Computed values

DFT (r2SCAN) predicts that orthorhombic Ge5La2Ni3 (space group #72) has an ε2 at 0.5 eV excluding the intraband (Drude) term of 82, an ε2 at 0.75 eV excluding the intraband (Drude) term of 44, an ε2 at 1 eV excluding the intraband (Drude) term of 29, an ε2 at 1.25 eV excluding the intraband (Drude) term of 24, an ε2 at 1.5 eV excluding the intraband (Drude) term of 21 and an ε2 at 2 eV excluding the intraband (Drude) term of 19.

DFT (r2SCAN) predicts that cubic BIn2OY6 (space group #225) has an ε2 at 3 eV excluding the intraband (Drude) term of 12 and an ε2 at 5 eV excluding the intraband (Drude) term of 5.2.

DFT (r2SCAN) predicts that cubic GaSnZn (space group #216) has an ε2 at 0.5 eV excluding the intraband (Drude) term of 33, an ε2 at 0.75 eV excluding the intraband (Drude) term of 49, an ε2 at 1 eV excluding the intraband (Drude) term of 62, an ε2 at 1.25 eV excluding the intraband (Drude) term of 42, an ε2 at 1.5 eV excluding the intraband (Drude) term of 24 and an ε2 at 2 eV excluding the intraband (Drude) term of 16.

DFT (r2SCAN) gives tetragonal Ni2PdRh (space group #139) an ε2 at 0.5 eV excluding the intraband (Drude) term of 107, an ε2 at 0.75 eV excluding the intraband (Drude) term of 57, an ε2 at 1 eV excluding the intraband (Drude) term of 47, an ε2 at 1.25 eV excluding the intraband (Drude) term of 42, an ε2 at 1.5 eV excluding the intraband (Drude) term of 39 and an ε2 at 2 eV excluding the intraband (Drude) term of 25.

DFT (r2SCAN) gives AuGaGe (space group P63mc) an ε2 at 0.5 eV excluding the intraband (Drude) term of 39, an ε2 at 0.75 eV excluding the intraband (Drude) term of 37, an ε2 at 1 eV excluding the intraband (Drude) term of 26, an ε2 at 1.25 eV excluding the intraband (Drude) term of 21, an ε2 at 1.5 eV excluding the intraband (Drude) term of 15 and an ε2 at 2 eV excluding the intraband (Drude) term of 16.

DFT (r2SCAN) predicts that cubic HfNiRhTi (space group #216) has an ε2 at 3 eV excluding the intraband (Drude) term of 16 and an ε2 at 5 eV excluding the intraband (Drude) term of 13.

DFT (r2SCAN) predicts that tetragonal FeGa3Ir4 (space group #123) has an ε2 at 3 eV excluding the intraband (Drude) term of 17 and an ε2 at 5 eV excluding the intraband (Drude) term of 7.8.

r2SCAN+rVV10 gives tetragonal SbSn2 (space group #139) an ε2 at 3 eV excluding the intraband (Drude) term of 9.4 and an ε2 at 5 eV excluding the intraband (Drude) term of 2.4.

DFT (r2SCAN) gives tetragonal CaHfIr2Ta (space group #119) an ε2 at 0.5 eV excluding the intraband (Drude) term of 51, an ε2 at 0.75 eV excluding the intraband (Drude) term of 38, an ε2 at 1 eV excluding the intraband (Drude) term of 30, an ε2 at 1.25 eV excluding the intraband (Drude) term of 15, an ε2 at 1.5 eV excluding the intraband (Drude) term of 14 and an ε2 at 2 eV excluding the intraband (Drude) term of 13.

DFT (r2SCAN) gives hexagonal diiron silicide (space group #189) an ε2 at 3 eV excluding the intraband (Drude) term of 12 and an ε2 at 5 eV excluding the intraband (Drude) term of 7.6.

DFT (r2SCAN) predicts that tetragonal In2NbPt9 (space group #123) has an ε2 at 3 eV excluding the intraband (Drude) term of 20 and an ε2 at 5 eV excluding the intraband (Drude) term of 6.8.

DFT (r2SCAN) gives hexagonal CuMg14Sb (space group #187) an ε2 at 3 eV excluding the intraband (Drude) term of 5.4 and an ε2 at 5 eV excluding the intraband (Drude) term of 1.2.

DFT (r2SCAN) gives cubic F19Mg6Sr4 (space group #197) an ε2 at 0.5 eV excluding the intraband (Drude) term of 0.35, an ε2 at 0.75 eV excluding the intraband (Drude) term of 0.92, an ε2 at 1 eV excluding the intraband (Drude) term of 0.52, an ε2 at 1.25 eV excluding the intraband (Drude) term of 0.30, an ε2 at 1.5 eV excluding the intraband (Drude) term of 0.47 and an ε2 at 2 eV excluding the intraband (Drude) term of 0.27.

DFT (r2SCAN) predicts that orthorhombic IrLaSn2 (space group #71) has an ε2 at 3 eV excluding the intraband (Drude) term of 14 and an ε2 at 5 eV excluding the intraband (Drude) term of 11.

DFT (r2SCAN) gives orthorhombic Ag5Au2Sn (space group #55) an ε2 at 3 eV excluding the intraband (Drude) term of 4.2 and an ε2 at 5 eV excluding the intraband (Drude) term of 4.2.

DFT (r2SCAN) predicts that rhombohedral C2HfTi2 (space group #166) has an ε2 at 3 eV excluding the intraband (Drude) term of 14 and an ε2 at 5 eV excluding the intraband (Drude) term of 9.8.